- Cs2V5O13 (space group I4mm): r2SCAN+U and HSE06 maximum harvesting FOM (e$_{31}$,f)²/(ε_0ε_r) 1.1 GPa
- RbCeHgO$_3$ (space group Pmmn, orthorhombic): DFT (r2SCAN) density 6.90 g/cm^3, formation energy with respect to competing phases 57 meV/atom, E$_{coh}$ 4.57 eV atom⁻¹, N(E$_F$) 0.38 per eV per atom
- Ca$_2$SbSe (space group C2/m, monoclinic): r2SCAN+rVV10 interband ε$_2$ at 3 eV 3.4, interband ε$_2$ at 5 eV 6.7
- RbBa2PuO6 (space group P21/c): r2SCAN+U magnetisation μ$_{0M}$ 0.063 T
- SrAgGa6 (space group P4/mmm), (111) surface: DFT (r2SCAN) γ$_{surf}$ 0.80 J m⁻²
- MgHgZn$_2$Se$_4$ (space group I$\bar{4}$2m, tetragonal), $\mathrm{V_{Mg}}$ defect, in the growth that favours it most: r2SCAN+rVV10 with HSE06 band edges (remark: further charges may be stable) defect formation energy of the +2 charge state for E$_F$ at the valence band edge 1.03 eV, defect formation energy of the 0 charge state for E$_F$ at the valence band edge 1.62 eV, defect formation energy of the -1 charge state for E$_F$ at the valence band edge 2.43 eV, defect formation energy of the -2 charge state for E$_F$ at the valence band edge 3.27 eV
- KGe$_2$SbBr$_8$ (space group P$\bar{1}$, triclinic): r2SCAN+rVV10 mean K Bader volume 21.4 Å³, mean Ge Bader volume 20.2 Å³, mean Sb Bader volume 20.8 Å³, mean Br Bader volume 38.7 Å³
- zavaritskite (BiOF): DFT (r2SCAN) average net Bader charge per Bi atom 2.06 e, average net Bader charge per O atom -1.23 e, average net Bader charge per F atom -0.83 e
- Y$_2$Co$_2$NiB$_6$ (space group Cmmm, orthorhombic): DFT (r2SCAN) volume per atom 10.4 Å3/atom
- Rb$_3$CeY$_2$Te$_6$ (space group C2/m, monoclinic): r2SCAN+rVV10 depth of the other spin channel's band edge below the valence band maximum 0.68 eV, fully spin-polarised energy range at the bottom of the conduction band 0.06 eV
- BaSiO$_3$ (space group P2$_1$/c, monoclinic): DFT (r2SCAN) density 4.59 g/cm^3, formation energy with respect to competing phases 25 meV/atom, E$_{coh}$ 6.26 eV atom⁻¹; vs expt.: BaSiO3 (orthorhombic, P212121): density = 4.399 g/cm³ (298 K)
- Dy$_2$CuGa (space group P4/mmm, tetragonal): DFT (PBEsol) (remark: not the ground state) heat of formation -0.38 eV atom⁻¹
- Ga$_3$Co/a-Al$_2$O$_3$: r2SCAN with HSE06 band edges (remark: a learned potential made the glass; doubtful) p-type Schottky barrier 4.24 eV
- YBO$_2$Se (space group Cmc2$_1$, orthorhombic): DFT (r2SCAN) (remark: signs depend on the cell's orientation) linear EO (Pockels) coefficient r$_{51}$ -0.70 pm/V, linear EO (Pockels) coefficient r$_{13}$ -0.58 pm/V, linear EO (Pockels) coefficient r$_{42}$ -0.44 pm/V, linear EO (Pockels) coefficient r$_{33}$ 0.27 pm/V, linear EO (Pockels) coefficient r$_{23}$ -0.06 pm/V
- KEu2MoO6 (space group C2/m): DFT (r2SCAN) heat of formation -2.77 eV atom⁻¹
- BaAgZnSb$_2$ (space group I$\bar{4}$m2, tetragonal): r2SCAN+rVV10 Ba 5d PDOS at E$_F$ (states/eV/Ba atom) 0.23, Ag 4d PDOS at E$_F$ (states/eV/Ag atom) 0.10, Zn 3d PDOS at E$_F$ (states/eV/Zn atom) 0.011, Sb 5s PDOS at E$_F$ (states/eV/Sb atom) 0.019, Sb 5p PDOS at E$_F$ (states/eV/Sb atom) 0.59
- orthorhombic MoO$_3$, at 300 K: r2SCAN+rVV10 lattice heat conductivity 8.1 W/(m K), κ$_L$ (isotopically pure) 8.2 W/(m K), lattice thermal conductivity at a grain size of 100 nm 6.2 W/(m K), phonon thermal diffusivity D$_{ph}$ 3.4 mm²/s, C$_V$ 2.42 MJ/(m³ K), heat-capacity-weighted anharmonic phonon linewidth as a percentage of frequency 2.0
- AgAu3S2 (space group R-3m): r2SCAN+rVV10 shifted to the HSE06 gap refractive index for 589 nm light polarised normal to the c axis 3.30, n (E ∥ c, λ = 589 nm) 2.92
- C$_{13}$H$_{16}$ClNOS (space group P$\bar{1}$, triclinic): r2SCAN+rVV10 energy separation between the two highest valence bands 0.00 eV
- Ca$_5$VO$_6$ (space group C2/m, monoclinic), at 300 K: r2SCAN+U lattice thermal conductivity along the a axis within a single 100 nm grain 10 W/(m K), grain-interior phonon thermal conductivity parallel to b at 100 nm grain size 9.0 W/(m K), lattice thermal conductivity κ$_L$ of an individual 100 nm crystallite along the c axis 10 W/(m K)
- Zr$_5$Te$_6$ (11$\bar{2}$0)/Ca$_3$BiN (110): r2SCAN+rVV10 with HSE06 band edges (remark: this method failed a lab check: a barrier's change between two metals on one substrate) n-type Schottky barrier 0.827 eV
- SnGe$_8$Pb$_3$ (space group Pmm2, orthorhombic), at 1 GPa: HLE17 near-Fermi-level density of states (DOS, window half-width ≈ 0.4 eV) 0.140 states/eV per atom
- CsHf2(AsO4)3 (space group R-3c): DFT (r2SCAN) Cs 5p electron count per atom (filled states) 6.0, band center ε_5p − E$_{VBM}$ of occupied Cs states -5.43 eV, Hf 5d electron count per atom (filled states) 1.7, band center ε_5d − E$_{VBM}$ of occupied Hf states -3.18 eV, As 4s electron count per atom (filled states) 0.5, band center ε_4s − E$_{VBM}$ of occupied As states -8.17 eV
- CrZn (space group P4/nmm), spins up-down-up-down: hybrid DFT (HSE06) theoretical band gap 0.00 eV
- Na$_2$FeH$_2$F$_8$ (space group C2/m, monoclinic): r2SCAN+U V$_{zz}$(Na) 0.53 ×10²¹ V/m², electric field gradient asymmetry η at the sodium nucleus 0.92, Na quadrupolar coupling constant C$_Q$ (absolute value) 1.32 MHz, maximum sodium nuclear quadrupole resonance (NQR) frequency 0.748 MHz, V$_{zz}$(Fe) -4.22 ×10²¹ V/m², electric field gradient asymmetry η at the iron nucleus 0.07
- TiSnO$_4$ (space group I4$_1$md, tetragonal): DFT (r2SCAN) in-plane (ab) hole effective mass 1.6 m_e, hole effective mass along [001] 2.3 m_e
- CuMg$_6$ZnO$_8$ (space group P4/mmm, tetragonal): DFT (r2SCAN) (remark: has imaginary modes) frequency of the most unstable phonon mode -546 1/cm
- Zr$_3$Mn$_2$Ga (space group P4/mmm, tetragonal): DFT (r2SCAN) rigidity modulus 52.6 GPa, Young's modulus of elasticity 133 GPa, lateral contraction ratio ν 0.26, density 6.65 g/cm^3, hydrostatic bulk modulus 94.0 GPa, elastic anisotropy (universal index) 0.59
- CaYCuAl (space group F$\bar{4}$3m, cubic): DFT (PBEsol) heat of formation -0.17 eV atom⁻¹
- TaMo$_2$ (space group Cmcm, orthorhombic): DFT (r2SCAN) electronic density of states N(E$_F$) with SO coupling 0.41 per eV per atom
- CuIrF$_6$ (space group P$\bar{1}$, triclinic): DFT (r2SCAN) energy above the hull (EAH) 0.0 meV/atom, E$_{coh}$ 3.77 eV atom⁻¹, density 6.32 g/cm^3, formation enthalpy with spin-orbit coupling -1.757 eV atom⁻¹, cohesive energy including spin-orbit coupling 3.70 eV atom⁻¹
- La$_2$NiAu$_2$ (space group C2/m, monoclinic): DFT (r2SCAN) stiffness matrix element C$_{46}$ -3.7 GPa